Calculated properties

Within r2SCAN shifted to the HSE06 gap, orthorhombic cadmium titanate (Pnma, No. 62) is found to have a refractive index at long wavelengths of 2.36, an electronic permittivity of 5.58, a refractive index at 589 nm of 2.47, a birefringence at long wavelengths of 0.016, a birefringence at 589 nm of 0.022 and a Abbe number of 17. Within r2SCAN+rVV10, an InGaN2 (100) (Pmc2_1) [wurtzite (11-20)]/NaTmS2 (10-14) (R-3m) junction is found to have a work of separation of 1.98 J/m², a shortest distance across of 2.23 Å and an interface dipole of 0.392 eV. Within r2SCAN, ScFe2BC (Cmcm) is found to have a resistivity times mean free path along worst axis of 52.7 ×10⁻¹⁶ Ω m². Within r2SCAN, Ni12AlSn3 intermetallic (P4/mmm, No. 123) is found to have a nearest neighbours (Ni–Al) of 2.48 Å, a nearest neighbours (Ni–Ni) of 2.48 Å and a nearest neighbours (Ni–Sn) of 2.59 Å. A v_P center in hexagonal lithium phosphide (at the chemical potential limit most favorable to the defect) was studied in r2SCAN with HSE06 band edges (remark: further charges may be stable), where its formation energy with Fermi level in mid gap equals 0.00 eV. Within r2SCAN with HSE06 band edges, a RhTe/β-Ga2O3 (100) Schottky junction (remark: this method failed its lab check) is found to have an electron barrier of 1.11 eV and a hole barrier of 3.08 eV. Within mBEEF, chromium antimony trisulfide (001) (Pnma, No. 62) (6.3 Å thick layer) is found to have a largest spin moment on one atom of 3.122 μB. Within r2SCAN+U, silver cobalt fluoride (Ag5CoF8) (I-4, No. 82) is found to have an energy above hull of 40 meV/atom and a density of 6.82 g/cm³. A (310)-oriented surface of Co5Ga intermetallic (C2/m, No. 12) was studied in r2SCAN, where its surface energy equals 2.0 J/m². CaLaNi2P2 (P-3m1) was studied in r2SCAN, where its field gradient Vzz (Ca) equals -1.25 ×10²¹ V/m², its field gradient's asymmetry (Ca) equals 0.00, its quadrupole coupling size (Ca) equals 1.23 MHz, its highest NQR line (Ca) equals 0.263 MHz, its field gradient Vzz (La) equals -7.60 ×10²¹ V/m² and its field gradient's asymmetry (La) equals 0.00. scandium niobium oxide (ScNb2O6) (P2_1, No. 4) (uniaxial [100] strain of -1%) was studied in r2SCAN, where its longest distance from Nb to its first shell of neighbours equals 2.088 Å and its mean transverse strain equals 0.398 %. Within PET-OMat-S (machine-learned potential), Nb2Al3 intermetallic (C2/m, No. 12) is found to have a formation energy of -0.3 eV per atom.